DFT results

With AM05, we obtain for Ru2Si3 (space group P63/mmc) a formation energy from the elements of -0.34 eV/atom.
Calculations on BaSrCa2Sn2 (space group Pmn21) with DFT-HSE06 (remark: without LO-TO splitting) yield a highest optical phonon frequency at Γ of 179 1/cm.
Calculations on a neutral ruthenium vacancy (next to 8 Al, 1 Co and 5 Ru) in Ru3CoNiAl5 (space group P4mm) (supercell size: 40 atoms, reference: pure elements) with PET-OMAD-S (machine-learned potential) yield a formation energy E_f of 1.38 eV.
Experiment gives YMnO3 (hexagonal, P63cm) a density of 5.14 g/cm³ (single crystal). With r²SCAN+U, we obtain for YMnO3 (space group P21/m) a ΔE_hull of 41 meV/atom and a D_calc of 5.02 g cm⁻³.
With r²SCAN shifted to the HSE06 gap, we obtain for Ag2HgOCl2 (space group Cmc21) a theoretical absorption onset relative to the band gap of 0.49 eV, a threshold energy for direct absorption of 10 per micrometer of 3.68 eV, a 589 nm absorption coefficient due to k-conserving transitions of 0.00 per μm and a limiting efficiency of a 0.5-micrometre-thick solar cell based on the direct absorption spectrum of 9.7 %.
Calculations on Ba3Y2Cu2PtO10 (space group C2/m) with DFT-r2SCAN yield an elastic stiffness C46 of -1.6 GPa.
Calculations on a fluorine vacancy in InAsF6 (space group R-3) with DFT-HSE06 (remark: further charges may be stable) yield a (1+/0) CTL above the VBM of 1.28 eV, a (1+/0) CTL below the CBM of 3.50 eV, a (0/1−) CTL above the VBM of 1.83 eV and a (0/1−) CTL below the CBM of 2.95 eV.
With DFT-r2SCAN, we obtain for CuMgO2 (space group I41/amd) (at 300 K) an upper cut-off frequency enclosing 50% of the integrated spectral thermal conductivity κ(ω) for 100 nm grains of 136 1/cm and an upper cut-off frequency enclosing 90% of the integrated spectral thermal conductivity κ(ω) for 100 nm grains of 355 1/cm.
Calculations on TiSb2 (space group Pnma) with r²SCAN+rVV10 yield a theoretical bandgap energy of 0.00 eV.
Calculations on Y2O2(O2) (space group C2/m) with r²SCAN+rVV10 yield a bulk elastic modulus of 148 GPa.
Calculations on Au substituting for Ag in CaAg2Zn2 (space group I4/mmm) (1 in 10) with DFT-HSE06 yield a density of electronic states g(E) within roughly 0.4 eV on either side of the Fermi level of 0.364 states/eV per atom.
Calculations on SrMg2Zn2Ga2 (space group R-3m) with DFT-r2SCAN (remark: metallic, and in good metals electrons carry most of the heat) yield an electronic thermal conductivity LσT at 300 K (Wiedemann–Franz) of 43 W/mK, a K/G of 1.22, a speed of longitudinal sound waves of 4.87 km/s, a shear wave velocity of 3.05 km/s, a mean sound velocity v_m of 3.35 km/s, a Debye temperature of 361 K and a minimum lattice thermal conductivity of 0.80 W/mK.